Computed values

compound  symmetry  functional  result
In$_6$As$_5$Sb  Pmm2, no. 25  PET-OMat-S+D3(BJ) (machine-learned potential)  unit cell volume 355.4 Å³; number of atoms in the cell 12
AgInSb2  P-6m2  DFT-PBEsol  unit cell volume 204.6 Å³; number of atoms in the cell 8; volume per atom 25.57 Å³
Zr3V  Fm-3m  DFT-PBE  cell volume (Z = 4) 334.3 Å³
Ba$_4$Fe$_2$O$_7$  C2/m, no. 12  r2SCAN+U  volume of the unit cell (Z = 2) 429.5 Å³; volume per atom 16.52 Å³
MnS$_2$ (manganese disulfide)  P6$_3$/mmc, no. 194  rev-vdW-DF2  conventional cell volume 95.39 Å³; number of formula units Z 2
Pb$_4$Be$_2$S$_3$Se$_3$  C2/m, no. 12  DFT-r2SCAN  unit cell volume 658.4 Å³; number of formula units Z 2; volume per atom 27.43 Å³
Cd$_2$SSe  P4/mmm, no. 123  DFT-PBEsol  cell volume V (4 atoms) 83.67 Å³
Ni  Fm-3m  MEAM (force field)  unit cell volume (4 atoms) 43.67 Å³
inverse perovskite Er$_3$InN  -  DFT-r2SCAN  conventional cell volume 105.9 Å³; number of formula units Z 1
Ga$_2$Al$_2$N$_2$AsP  P2, no. 3  DFT (LDA)  volume of the unit cell (Z = 1) 121.7 Å³
Th$_3$Sb$_4$  I$\bar{4}$3d, no. 220  r2SCAN+rVV10  unit-cell volume (28 atoms) 836.6 Å³
Nb$_3$Mo$_4$  R$\bar{3}$m, no. 166  PET-OMAD-S (machine-learned potential)  cell volume (hexagonal axes, 21 atoms) 339.7 Å³; volume per atom 16.18 Å³